First-principles data

- 4H-SiC (space group #186), nearest-neighbor Cl_C–P_Si pair: DFT-HSE06 (remark: Cl_C–P_Si(+4) may not be converged) total magnetization for charge state q = +4 0 μ_B
- monoclinic HfO2, nearest-neighbor Sc_Hf–Y_Hf pair: DFT-HSE06 total magnetization for charge state q = 0 0 μ_B, total magnetization for charge state q = -2 0 μ_B